Calculated properties

Ag3Li8O8 in Pmm2, orthorhombic
functional: GGA-PBE
volume of the conventional unit cell: 214.3 Å³
number of formula units Z: 1

IrLaSi3 in I4mm, tetragonal
functional: r²SCAN
unit cell volume (10 atoms): 181.5 Å³